Calculated properties

| crystal | symmetry | theory | result |
|---|---|---|---|
| InPrSe₂ | Amm2, orthorhombic | DFT-r2SCAN | unit cell volume 208.3 Å³; number of formula units Z 2 |
| NbCo4Al | F-43m | DFT-HSE06 | unit cell volume (24 atoms) 281.0 Å³ |
| SiB₂O₅ | Cc, monoclinic | DFT-r2SCAN | unit cell volume (32 atoms) 683.2 Å³; volume per atom 21.35 Å³ |
| TaTl₃Te₄ | I4̄3m, cubic | DFT-PBE | unit cell volume (16 atoms) 607.8 Å³ |
| SnZn₂GeN₄ | Pc, monoclinic | DFT-HSE06 | unit cell volume 198.1 Å³; number of formula units Z 2 |
| LuB₂C₂ | P4/mbm, tetragonal | PET-MAD-S 1.6 (machine-learned potential) | unit cell volume 97.64 Å³; number of formula units Z 2 |
| Mn3VF8 | Cmmm | r2SCAN+U | unit cell volume (Z = 2) 313.0 Å³; volume per atom 13.04 Å³ |
| ScS₂ | C2/m, monoclinic | PET-OMat-S (machine-learned potential) | unit cell volume (Z = 4) 237.6 Å³ |